DFT results

* AgMgF3 [R-3c]: hybrid DFT (HSE06) theoretical least direct gap 4.70 eV
* ScSI [Pmmn, no. 59]: r²SCAN, averaged at 300 K mean hole mass 0.47 mₑ
* NaReN2 (sodium rhenium nitride) [P-6m2, no. 187]: DFT (r2SCAN) volume 10.5 Å³ per atom
* MgC2 (magnesium acetylide) [I4/mmm, no. 139]: GW (G₀W₀@PBE) theoretical band gap 3.24 eV
* KB2PO6 [Cc], gap: HSE06, wavelength: 250, thickness: 500: r²SCAN+rVV10 with independent particles and HSE06's gap, at 250 nm refractive index at 250 nm, if that lies below the direct gap 1.55, birefringence at 250 nm, if that lies below the direct gap 0.044
* Lu (lutetium) [P6_3/mmc, no. 194], ε_[0001] = +2%, uniaxial: DFT (PBEsol) resistivity at 300 K 43.7 μΩ cm [experiment: unstrained Lu (hcp, P63/mmc): resistivity = 58.2 μΩ cm (298 K)]
* Cu2RhPt [I4/mmm]: DFT (PBEsol) elastic constant C13 204.6 GPa, elastic constant C33 236.2 GPa, elastic constant C44 108.0 GPa, Drude plasma energy (mean over directions) 5.535 eV, Drude plasma energy (in the basal plane) 5.815 eV, Drude plasma energy (along c) 4.927 eV
* perovskite cesium calcium fluoride: optB88-vdW (remark: doubtful) hole mass (harmonic mean over directions) 3.611 m_e